rVV10 predicts that Eu$_{3}$In$_{2}$P$_{4}$ (Pnnm, #58) has a spin moment at the Eu site of 6.71 μB.